First-principles data

When tetragonal Al₂O₂Se (space group I4/mmm, No. 139) is calculated with MACE-MPA-0 (machine-learned potential), the unit cell volume is 124.5 Å³ and the number of atoms in the cell is 10.
When rhombohedral KAc(SeO₃)₂ (space group R3̄, No. 148) is calculated with DFT-r2SCAN, the unit cell volume (hexagonal axes, 30 atoms) is 552.0 Å³ and the volume per atom is 18.40 Å³.